{"compound": "trigonal CuAl2SiBS7", "space_group": "P31", "method": "r²SCAN", "total magnetic moment per formula unit [μB]": 0.00}
{"compound": "orthorhombic TiNb4In", "space_group": "Cmmm", "method": "GGA-PBEsol", "total spin moment per formula unit [μB]": 0.00}
{"compound": "tetragonal Ca3NdPd4", "space_group": "P4/mmm", "method": "HSE", "remark": "another spin order may be lower", "magnetic moment [μB/formula unit]": 0.87}
{"compound": "NiVTe2", "space_group": "Pmna", "method": "r²SCAN+rVV10", "net magnetic moment [μB/formula unit]": 0.00}
{"compound": "tetragonal Sr2TiVO6", "space_group": "P4/mmm", "method": "r²SCAN", "net moment [μB/formula unit]": 0.00}
{"compound": "monoclinic LaRhB", "space_group": "P21/c", "method": "r²SCAN", "magnetic moment per formula unit [μB]": 0.00}
{"compound": "trigonal SrCuO6I", "space_group": "P312", "method": "HSE", "remark": "doubtful: two programs disagree under PBEsol; other calculations of this phase find no net moment", "net moment [μB/formula unit]": 2.00}
{"compound": "trigonal NaZr3Se6", "space_group": "P-31m", "method": "r²SCAN", "magnetic moment per formula unit [μB]": 0.00}
{"compound": "orthorhombic Ta2Mn3Al", "space_group": "Cmmm", "method": "r²SCAN", "remark": "another spin order may be lower", "net moment per formula unit [μB]": 1.89}
{"compound": "hexagonal CsTa3Se6", "space_group": "P-62m", "method": "r²SCAN", "magnetic moment [μB per formula unit]": 0.00}
{"compound": "rhombohedral LiFe2OsO6", "space_group": "R3", "method": "HSE", "total spin moment per formula unit [μB]": 3.0}
{"compound": "tetragonal TiTa7Fe4Ir6Sn8", "space_group": "P-4m2", "method": "GGA-PBEsol", "magnetic moment [μB/formula unit]": 0.00}
{"compound": "monoclinic LaCO", "space_group": "C2/m", "method": "r²SCAN", "total magnetization per formula unit [μ_B]": 0.00}
{"compound": "tetragonal URh2Sn2", "space_group": "I4/mmm", "method": "GGA-PBEsol", "remark": "not the ground state", "total spin moment [μB per formula unit]": 0.00}
{"compound": "RbK2LuBr6", "space_group": "Pc", "method": "r²SCAN+rVV10", "magnetic moment [μB/formula unit]": 0.00}
{"compound": "orthorhombic Hf2ON2", "space_group": "Pnma", "method": "r²SCAN+rVV10", "net magnetic moment [μB/formula unit]": 0.00}